First-principles data

At the CHGNet 0.3.0 (machine-learned potential) level, L12 Ni3Cu shows a cell volume (Z = 1) of 43.99 Å³. At the r2SCAN+D3(BJ) level, GaBN2 (space group No. 187) shows a unit cell volume (4 atoms) of 50.43 Å³. According to rev-vdW-DF2, KSi (space group P3m1) has a unit cell volume (4 atoms) of 133.8 Å³ and a volume per atom of 33.46 Å³. At the DFT-r2SCAN level, AlGaN2 (space group No. 166) shows a cell volume V (hexagonal axes) of 105.9 Å³ and a number of formula units Z of 3. According to DFT-PBEsol, MnWCaP2 (space group No. 119) has a unit cell volume (Z = 2) of 161.7 Å³. According to DFT-PBEsol, BeSnMg2Se4 (space group No. 12) has a unit cell volume (Z = 2) of 327.1 Å³. According to rVV10, AuSbO4 (space group No. 15) has a volume of the conventional unit cell of 408.5 Å³, a number of atoms in the cell of 24 and a volume per atom of 17.02 Å³. According to DFT-r2SCAN, BeCoFeTa (space group No. 216) has a cell volume V (Z = 4) of 183.8 Å³. According to r2SCAN+rVV10, K2NpPu2S6 (space group C2/m) has a unit cell volume (22 atoms) of 632.7 Å³. According to SOGGA, BaMg2AgZn (space group I4mm) has a unit-cell volume of 251.4 Å³ and a number of formula units Z of 2. According to PET-MAD-S 1.6 (machine-learned potential), hcp Mg (space group P63/mmc) has a unit cell volume (2 atoms) of 45.53 Å³. According to DFT-PBEsol, Hf5ZrC3N3 (space group No. 8) has a unit cell volume (24 atoms) of 286.5 Å³. At the DFT-PBEsol level, PbGeP2 (space group No. 122) shows a unit-cell volume (Z = 4) of 367.7 Å³. At the DFT-HSE06 level, Hg3CdS2TeSe (space group No. 38) shows a unit cell volume of 464.2 Å³, a number of formula units Z of 2 and a volume per atom of 29.01 Å³. At the DFT-PBE level, VNbO4 (space group No. 65) shows a unit cell volume (Z = 2) of 133.8 Å³. According to DFT-r2SCAN, CaAcAl3O7 (space group Cmm2) has a unit cell volume of 645.6 Å³ and a number of formula units Z of 4. At the GFN1-xTB (tight binding) level, Al3GaAs3Sb (space group No. 160) shows a cell volume (hexagonal axes) of 556.3 Å³ and a number of formula units Z of 3. At the r2SCAN+rVV10 level, MoCd4Hg7Te8S4 (space group No. 1) shows a volume of the unit cell (Z = 1) of 744.0 Å³ and a volume per atom of 31.00 Å³. At the r2SCAN+D3(BJ) level, HfSiS4 (space group No. 141) shows a unit cell volume of 494.2 Å³, a number of atoms in the cell of 24 and a volume per atom of 20.59 Å³. At the SevenNet-0 (machine-learned potential) level, SnSi2 (space group No. 139) shows a unit cell volume (6 atoms) of 123.1 Å³ and a volume per atom of 20.52 Å³. According to PET-OMAD-S (machine-learned potential), ZnCu2Sc (space group No. 221) has a conventional cell volume (16 atoms) of 229.6 Å³. At the DFT-r2SCAN level, V5NaSe8 (space group No. 8) shows a unit-cell volume (Z = 2) of 588.3 Å³. According to DFT-r2SCAN, NiCu2I4 (space group No. 121) has a unit cell volume (Z = 2) of 418.4 Å³. According to DFT-PBEsol, Ga4AlP5 (space group I-4) has a unit cell volume of 403.8 Å³ and a number of formula units Z of 2. According to DFT-PBEsol, Zn5Se4Te (space group I-4m2) has a cell volume V of 468.3 Å³, a number of atoms in the cell of 20 and a volume per atom of 23.41 Å³. According to DFT-PBEsol, Pd8Pt3Fe (space group No. 10) has a conventional cell volume of 173.3 Å³ and a number of formula units Z of 1. At the DFT-r2SCAN level, ErCl3 (space group C2/m) shows a volume of the unit cell of 498.1 Å³ and a number of formula units Z of 4. According to DFT-PBEsol, MgZnSn2O6 (space group R3) has a unit cell volume (hexagonal axes) of 341.9 Å³ and a number of formula units Z of 3. According to DFT-PBEsol, Nb2LiNaO6 (space group No. 146) has a unit cell volume (hexagonal axes) of 340.2 Å³ and a number of formula units Z of 3. At the DFT-r2SCAN level, HfFePt2 (space group I4/mmm) shows a unit cell volume (Z = 2) of 125.0 Å³ and a volume per atom of 15.62 Å³. According to DFT-r2SCAN, AuCa2Si (space group No. 38) has a unit-cell volume (Z = 2) of 203.0 Å³. At the r2SCAN+D4 level, C10H6N2O4 (space group No. 2) shows a cell volume (44 atoms) of 441.8 Å³.